At the r2SCAN+rVV10 level, a-Si22.9Al14.6O51.8N10.6 (remark: a learned potential made the glass) shows a density ρ of 2.63 g/cm³.